Calculated properties

Compound & Space group & System & Theory & Remark & Result \\
\hline
CoNi7Si8 & P-1 & interstitial N & DFT (r2SCAN) & - & binding energy for single-N insertion -1.74 eV; ΔV on adding one N atom 9.6 Å3; M_tot(host cell + one N atom) − M_tot(host cell) 0.00 μB \\
monoclinic As2BiSe3Y6 & C2/m, no. 12 & - & r2SCAN+rVV10 & - & ρλ product along the least favorable axis 34.8 ×10⁻¹⁶ Ω m² \\
Mg2InSbN4 & Pmn21 & interstitial H, in the growth that favours it most & r2SCAN with HSE06 band edges & - & charge-state +1 formation energy (EF at the VB maximum) -0.79 eV; charge-state 0 formation energy (EF at the VB maximum) 1.43 eV \\
ScCuGe & P-62m & - & DFT (r2SCAN) & - & u_rms of Sc along c at 298 K 0.073 Å; rms displacement of Sc perpendicular to c at 298 K 0.076 Å; u_rms of Cu along c at 298 K 0.096 Å; rms displacement of Cu perpendicular to c at 298 K 0.084 Å; u_rms of Ge along c at 298 K 0.067 Å; rms displacement of Ge perpendicular to c at 298 K 0.074 Å \\
orthorhombic calcium tellurate & Pbcn, no. 60 & holes in the valence band & HSE06 + spin-orbit coupling & - & maximum power factor divided by relaxation time at room temperature 8.6 ×10¹⁰ W/(m K² s); maximum power factor divided by relaxation time at 600 K 13 ×10¹⁰ W/(m K² s); maximum power factor divided by relaxation time at 900 K 14 ×10¹⁰ W/(m K² s) \\
trigonal Cl7PoTi3 & P3m1, no. 156 & - & r2SCAN+U+rVV10 & - & ab-plane effective electron mass 3.8 m_0; conduction-band effective mass along c 24 m_0 \\
monoclinic At2Br3Fr6 & C2/m, no. 12 & - & r2SCAN+rVV10 & - & number of interstitial electrons per formula unit 0.27 \\
B2 MgTl & Pm-3m, no. 221 & - & DFT (r2SCAN) & - & B0 41 GPa \\
monoclinic Al3As6BGa2 & Cm, no. 8 & cadmium-for-aluminum substitution (site 3 of 3), substitution level 1/18 & r2SCAN+D4 & - & calculated width of the largest electronic gap close to EF 0.736 eV; calculated energy gap between occupied and unoccupied states 0.000 eV \\
hexagonal AsKSn & P6_3mc, no. 186 & -1% isotropic strain within the (10-10) plane & HSE06@PBE & - & calculated minimum direct energy gap 0.691 eV \\
monoclinic Al5Ni4Ru & C2/m, no. 12 & (100)-oriented surface, 5.9 Å thick film & r2SCAN+rVV10 & doubtful: it includes the strain energy of another functional's geometry & specific surface energy 2.4 J/m^2 \\
La4YSe5 & I4/mmm & - & r2SCAN+rVV10 & - & shear modulus of elasticity 34.3 GPa; Young's modulus 89.7 GPa; Poisson ratio 0.31; density ρ 6.33 g cm⁻³; bulk modulus B 77.7 GPa; universal anisotropic index 3.9 \\
orthorhombic Au5Ru & Cmmm, no. 65 & - & DFT-PBEsol & - & longitudinal wave speed cL in a polycrystal 3.474 km/s; polycrystalline shear wave velocity 1.329 km/s; elastic Debye temperature θD 176.6 K \\
triclinic Ag2AlGaTe6Zn2 & P1, no. 1 & at 1.5 GPa & hybrid DFT (HSE06) & without LO-TO splitting & highest phonon wavenumber at q = 0 (without LO–TO splitting) 340 cm-1 \\
monoclinic MoO9Sr3Ti2 & C2/m, no. 12 & - & r2SCAN+U & without LO-TO splitting & highest phonon wavenumber at q = 0 (without LO–TO splitting) 817 cm-1 \\
zincblende indium nitride & - & vacancy on the nitrogen sublattice, in equilibrium with the host's decomposition products & r2SCAN with HSE06 band edges & - & defect formation enthalpy with the Fermi energy at midgap 0.16 eV \\
cubic B14Cl2Li10O25 & F23, no. 196 & electron transport & HSE06 + spin-orbit coupling & - & thermopower at room temperature for a doping level of 1e+18 cm⁻³ -531 uV/K; thermopower at room temperature for a doping level of 1e+19 cm⁻³ -335 uV/K; thermopower at room temperature for a doping level of 1e+20 cm⁻³ -153 uV/K; thermopower at room temperature for a doping level of 1e+21 cm⁻³ -17 uV/K \\
orthorhombic Cd5Se5TeZn & Pmm2, no. 25 & gold-for-cadmium substitution (site 5 of 5), substitution level 1/10 & r2SCAN+D4 & - & calculated width of the largest electronic gap close to EF 0.663 eV; calculated energy gap between occupied and unoccupied states 0.000 eV \\
LiIn2S4 & Fd-3m & (211) surface & r2SCAN+rVV10 & - & E_vac − EF 6.0 eV \\
tetragonal BiNb2Pd9 & P4/mmm, no. 123 & - & DFT (r2SCAN) & - & calculated band gap with SOC 0.00 eV \\
Mn0.75In0.25Pd3 & I4/mmm, no. 139 & random substitutional alloy & DFT (r2SCAN) & - & ΔE_mix 6.5 meV per atom; regular-solution coefficient of the mixing energy 0.139 eV per shared site; density ρ 10.66 g cm⁻³; (V − V_Vegard)/V_Vegard 0.1 % \\
cubic Ni7Sb & Fm-3m, no. 225 & - & DFT-PBEsol & - & mean atomic volume 11 Å^3/atom \\
MgSbF5 & P21/c & - & an optimally tuned hybrid with spin-orbit coupling & - & calculated band gap Eg 7.8 eV \\
rhombohedral C2CdMnO6 & R-3, no. 148 & - & r2SCAN+U & - & B0 109 GPa \\